At the r²SCANh level, hexagonal La2O3 (space group P-3m1) (+5.4% shear strain between [11-20] and [1-100]) shows a calculated minimum direct energy gap of 5.213 eV, a strain energy of 6.531 meV atom⁻¹ and a tangential stress of 2.397 GPa. When La2O3 (C-form, Ia-3) is measured, the optical gap is 5.6 eV (film, onset of strong absorption, UV absorption edge).

According to OFR2, Ti6BAs2 (space group P-62m, no. 189) has a cell volume per atom of 15 A^3/atom.